{"formula": "SrNb2O6", "sg": "P21/c", "experiment": "heat capacity = 170.2 J/(mol K) (298.15 K)", "xc": "r2SCAN, harmonic, at constant volume", "harmonic phonon specific heat Cph at 298 K using the r2SCAN functional [J/(mol K)]": 171.9}
{"formula": "ZnNdSbO", "sg": "P4/nmm, No. 129", "case": "element: Zn", "xc": "r2SCAN, harmonic, at constant volume", "harmonic phonon specific heat Cph at 298 K using the r2SCAN functional [J/(mol K)]": 91.2}